According to r²SCAN+rVV10, triclinic Rb3H2I3 (space group P-1) has a field gradient Vzz (H) of 2.94 ×10²¹ V/m², a field gradient's asymmetry (H) of 0.06, a quadrupole coupling size (H) of 0.203 MHz and a highest NQR line (H) of 0.155 MHz.
According to r2SCAN, rhombohedral LaCu2Si (lanthanum copper silicide) (space group R-3m) has a shear modulus of 42.1 GPa, a Young's modulus of 110 GPa, a Poisson ratio of 0.31, a density of 6.59 g/cm³, a hydrostatic bulk modulus of 92.7 GPa and a universal anisotropy index of 0.79.
According to r2SCAN, Cu3TaNbO8 (space group P1) has a calculated band gap of 1.10 eV.
According to r²SCAN+U, scaled to measurement, brucite (MgO2H2) has an energy of Mn²⁺'s emission from r2SCAN+U of 1.66 eV.
At the r2SCAN level, monoclinic AlVO4 (aluminum vanadium oxide) (space group C2/m) shows a formation energy of -2.86 eV per atom.
At the r2SCAN level, tetragonal Ce2Rh2Tl intermetallic (space group P4/mbm) shows a mean Bader basin volume (Ce) of 19.6 Å³, a mean Bader basin volume (Rh) of 21.7 Å³ and a mean Bader basin volume (Tl) of 26.2 Å³.
At the r²SCAN+rVV10 level, monoclinic CsSrTaSe4 (cesium strontium tantalum selenide) (space group P21/m) shows an electrons per atom (filled shells, Cs 5p) of 6.0, a band centre from the valence band top (filled shells, Cs 5p) of -7.63 eV, an electrons per atom (filled shells, Ta 5d) of 3.7, an electrons per atom (filled shells, Se 4p) of 4.8 and a band centre from the valence band top (filled shells, Se 4p) of -1.64 eV.
According to rev-vdW-DF2, a nanosheet of trigonal AgSbGa2S5 (space group P3m1) (1 ML) has a cleavage energy of 0.29 J/m².
According to r²SCAN+rVV10, I-42d ZnSiAs2(110) on P-4m2 AlGaAs2(100) [zincblende (110)] (remark: not checked against measurements) has a valence offset (film less substrate) of 0.16 eV and a conduction offset (film less substrate) of 0.12 eV.
At the GAM level, monoclinic BaSr2NiO4 (barium strontium nickel oxide) (space group C2/c) (remark: doubtful: it includes the strain energy of another functional's geometry) shows a formation energy of -1.81 eV per atom.
At the r2SCAN level, orthorhombic ordered Rb2K4Sb0.5As0.5Bi (space group Imm2) (pressure: 2 GPa) shows a calculated smallest direct gap of 0.549 eV.
At the r2SCAN level, Sr2GaO3Cl (space group P4/nmm) shows an energy above hull of 0.0 meV/atom, a cohesive energy of 5.06 eV/atom and a density of 4.98 g/cm³.
According to PBEsol+DMFT, tetragonal TiGeSe (space group P4/nmm) (in the unit cell of HfGeSe) has a largest lasting moment of a d shell in the paramagnet of 0.112 μB, a largest instantaneous moment of a d shell of 1.576 μB and a mass enhancement of the quasiparticles of 1.171.
At the r2SCAN level, monoclinic Zr2CoBi intermetallic (space group P21/m) shows a states at the Fermi level of 0.56 per eV per atom.
At the GW (G0W0 from r²SCAN) level, anorpiment (As2S3) shows a calculated least direct gap of 3.23 eV, a quasiparticle weight at valence top of 0.76, a quasiparticle weight at conduction bottom of 0.78, a calculated band gap with spin-orbit coupling of 2.98 eV and a calculated least direct gap with spin-orbit coupling of 3.22 eV. Measurements on As2S3 (amorphous, glass) find a band gap of 2.4 eV (approximate value). Measurements on As2S3 (phase not stated) find a smallest direct gap of 2.9 eV (single crystal, 10 K, strong direct-transition edge, optical absorption).
According to r²SCAN+U, orthorhombic CoSn2O5 (cobalt tin oxide) (space group Cmcm) has a field gradient Vzz (Co) of 7.15 ×10²¹ V/m², a field gradient's asymmetry (Co) of 0.44, a quadrupole coupling size (Co) of 72.6 MHz, a highest NQR line (Co) of 15.3 MHz, a field gradient Vzz (Sn) of -4.94 ×10²¹ V/m² and a field gradient's asymmetry (Sn) of 0.30.